compound  symmetry  method  result
La3Zn2Sn2  Immm, No. 71  r2SCAN  volume of the conventional unit cell (Z = 2) 401.7 Å³; volume per atom 28.69 Å³
B2 YMg  -  HSE06+D3  volume of the conventional unit cell 52.24 Å³; number of atoms in the cell 2
Sn5Ge3Si4  P3m1, No. 156  PBEsol  volume of the conventional unit cell (12 atoms) 314.8 Å³
CaAlCuS3  Cmcm, No. 63  BEEF-vdW  volume of the conventional unit cell (Z = 4) 438.2 Å³; volume per atom 18.26 Å³
WMoSe2Te2  P-6m2, No. 187  PBE+D3(BJ)  volume of the conventional unit cell 131.2 Å³; number of formula units Z 1
nickeline (nickel monoarsenide)  -  PBEsol  volume of the conventional unit cell 55.54 Å³; number of formula units Z 2
K2SnCd2Te4  C2/m, No. 12  HSE06  volume of the conventional unit cell (18 atoms) 639.9 Å³
Ga2PAs  P3m1, No. 156  PBE  volume of the conventional unit cell 267.3 Å³; number of atoms in the cell 12; volume per atom 22.27 Å³
Ag2SnSe3  Imm2, No. 44  r²SCAN+rVV10  volume of the conventional unit cell (Z = 2) 328.0 Å³
FeAl2Se4  I-4, No. 82  r2SCAN  volume of the conventional unit cell (Z = 2) 342.9 Å³
HfZrN2  Pmmn, No. 59  PET-OMat-S (machine-learned potential)  volume of the conventional unit cell 95.24 Å³; number of atoms in the cell 8
MoTc2Ga  P42/mmc, No. 131  r2SCAN  volume of the conventional unit cell (8 atoms) 115.5 Å³; volume per atom 14.44 Å³
In2B  C2/m, No. 12  r2SCAN  volume of the conventional unit cell 2991 Å³; number of formula units Z 48
delafossite palladium cobalt oxide  R-3m, No. 166  vdW-DF-cx  volume of the conventional unit cell (hexagonal axes, Z = 3) 121.9 Å³
TiAg2Al5  P4/nmm  r2SCAN  volume of the conventional unit cell 254.7 Å³; number of formula units Z 2; volume per atom 15.92 Å³
Ca3Cd3CoO8  R-3m, No. 166  r²SCAN+U  volume of the conventional unit cell (hexagonal axes) 601.6 Å³; number of atoms in the cell 45